First-principles data

When DyAs (No. 225) is calculated with r2SCAN, the first-neighbor distance r(Dy–As) is 2.90 Å.
When ZrCuP (No. 139) is calculated with r2SCAN, the first-neighbor distance r(Cu–P) is 2.53 Å and the first-neighbor distance r(Zr–P) is 2.65 Å.
When BiFeSbO6 (P312) is calculated with r2SCAN+U, the first-neighbor distance r(Fe–O) is 1.99 Å, the first-neighbor distance r(Sb–O) is 1.99 Å and the first-neighbor distance r(Bi–O) is 2.29 Å.
We ran r2SCAN on La4CeTh3N8 (No. 166) and found that its first-neighbor distance r(Th–N) is 2.53 Å, its first-neighbor distance r(Ce–N) is 2.57 Å and its first-neighbor distance r(La–N) is 2.67 Å.
We ran r2SCAN+rVV10 on Ba2MgBi2 (No. 36) and found that its first-neighbor distance r(Mg–Bi) is 2.95 Å and its first-neighbor distance r(Ba–Bi) is 3.44 Å.
When Zr3NiPt2ZnAl2 (No. 38) is calculated with r2SCAN, the first-neighbor distance r(Ni–Al) is 2.45 Å, the first-neighbor distance r(Ni–Zn) is 2.53 Å, the first-neighbor distance r(Pt–Al) is 2.71 Å and the first-neighbor distance r(Zr–Pt) is 2.79 Å.
When VNiPd2As2 (No. 26) is calculated with r2SCAN, the first-neighbor distance r(Ni–As) is 2.31 Å, the first-neighbor distance r(Pd–As) is 2.43 Å and the first-neighbor distance r(V–As) is 2.54 Å.
When WNiRhPt (No. 119) is calculated with r2SCAN, the first-neighbor distance r(Ni–Rh) is 2.68 Å, the first-neighbor distance r(W–Pt) is 2.68 Å and the first-neighbor distance r(W–Rh) is 2.68 Å.
When LiGa (Fd-3m) is calculated with r2SCAN, the shortest Ga–Ga bond length is 2.67 Å and the shortest Li–Li bond length is 2.67 Å.
When C14H16N2O8Zn (No. 2) is calculated with r2SCAN+rVV10, the first-neighbor distance r(H–O) is 0.98 Å, the first-neighbor distance r(H–C) is 1.08 Å, the first-neighbor distance r(C–O) is 1.25 Å, the first-neighbor distance r(N–O) is 1.32 Å, the shortest C–C bond length is 1.37 Å and the first-neighbor distance r(Zn–O) is 2.03 Å.
When Nb2PtGa3 (No. 194) is calculated with r2SCAN, the shortest Ga–Ga bond length is 2.48 Å, the first-neighbor distance r(Pt–Ga) is 2.54 Å and the shortest Nb–Nb bond length is 2.82 Å.
We ran r2SCAN on Ti5B2P (I4/mcm) and found that its shortest B–B bond length is 1.86 Å, its first-neighbor distance r(Ti–B) is 2.34 Å and its first-neighbor distance r(Ti–P) is 2.57 Å.
We ran r2SCAN on Sr2Pt12Ge7 (No. 174) and found that its first-neighbor distance r(Pt–Ge) is 2.40 Å and its first-neighbor distance r(Sr–Ge) is 3.17 Å.
When MnPt6In (No. 225) is calculated with r2SCAN, the first-neighbor distance r(Mn–Pt) is 2.81 Å, the first-neighbor distance r(Pt–In) is 2.81 Å and the shortest Pt–Pt bond length is 2.81 Å.
When NaGeH (P21/m) is calculated with r2SCAN, the first-neighbor distance r(Ge–H) is 1.61 Å and the first-neighbor distance r(Na–H) is 2.35 Å.
When Ag3CoF6 (No. 71) is calculated with r2SCAN+U, the first-neighbor distance r(Co–F) is 1.84 Å and the first-neighbor distance r(Ag–F) is 2.30 Å.
We ran r2SCAN+rVV10 on C17H13NO3 (P-1) and found that its first-neighbor distance r(C–H) is 1.08 Å, its first-neighbor distance r(C–O) is 1.20 Å, its first-neighbor distance r(C–N) is 1.29 Å and its shortest C–C bond length is 1.36 Å.
When MnFe2 (No. 63) is calculated with r2SCAN, the shortest Fe–Fe bond length is 2.52 Å and the shortest Mn–Mn bond length is 2.52 Å.
We ran r2SCAN on FePd4 (I4/m) and found that its shortest Pd–Pd bond length is 2.72 Å and its first-neighbor distance r(Fe–Pd) is 2.73 Å.
We ran r2SCAN on Ca2MgAl2Si3O12 (No. 1) and found that its first-neighbor distance r(Si–O) is 1.58 Å, its first-neighbor distance r(Al–O) is 1.73 Å, its first-neighbor distance r(Mg–O) is 2.02 Å and its first-neighbor distance r(Ca–O) is 2.30 Å.
When Zr4O (R-3) is calculated with r2SCAN, the first-neighbor distance r(Zr–O) is 2.27 Å.
When C21H15NS (No. 2) is calculated with r2SCAN+rVV10, the first-neighbor distance r(C–H) is 1.08 Å, the first-neighbor distance r(C–N) is 1.30 Å, the shortest C–C bond length is 1.36 Å and the first-neighbor distance r(C–S) is 1.73 Å.
When YCuF6 (No. 148) is calculated with r2SCAN, the first-neighbor distance r(Cu–F) is 1.88 Å and the first-neighbor distance r(Y–F) is 2.18 Å.
When Mg4In3Bi (No. 51) is calculated with r2SCAN, the first-neighbor distance r(Mg–In) is 3.13 Å and the first-neighbor distance r(Mg–Bi) is 3.21 Å.
When Ba3Te4O11 (P-1) is calculated with r2SCAN, the first-neighbor distance r(Te–O) is 1.84 Å and the first-neighbor distance r(Ba–O) is 2.64 Å.
When CsCdFe2Cl8 (No. 2) is calculated with r2SCAN+U+rVV10, the first-neighbor distance r(Fe–Cl) is 2.18 Å, the first-neighbor distance r(Cd–Cl) is 2.51 Å and the first-neighbor distance r(Cs–Cl) is 3.57 Å.
When TlCrF4 (No. 15) is calculated with r2SCAN+U, the first-neighbor distance r(Cr–F) is 1.88 Å and the first-neighbor distance r(Tl–F) is 2.63 Å.
When HfMnRh4Zn2 (No. 123) is calculated with r2SCAN, the first-neighbor distance r(Mn–Rh) is 2.62 Å, the first-neighbor distance r(Rh–Zn) is 2.62 Å and the first-neighbor distance r(Hf–Rh) is 2.68 Å.
When Na2ZnH4 (Pnma) is calculated with r2SCAN, the first-neighbor distance r(Zn–H) is 1.61 Å and the first-neighbor distance r(Na–H) is 2.20 Å.
We ran r2SCAN+rVV10 on Sr3Ca4Bi4 (No. 71) and found that its first-neighbor distance r(Ca–Bi) is 3.10 Å, its first-neighbor distance r(Sr–Bi) is 3.58 Å and its shortest Sr–Sr bond length is 3.60 Å.
When Li5CrCl8 (No. 65) is calculated with r2SCAN+U, the first-neighbor distance r(Cr–Cl) is 2.36 Å and the first-neighbor distance r(Li–Cl) is 2.47 Å.
We ran r2SCAN on ZrFeIrGa (No. 216) and found that its first-neighbor distance r(Fe–Ga) is 2.71 Å and its first-neighbor distance r(Zr–Ir) is 2.71 Å.